Calculated properties

r2SCAN+rVV10 predicts that PtNb8S20 (platinum niobium sulfide) (C2/m, No. 12) has a states at the Fermi level of 0.26 per eV per atom.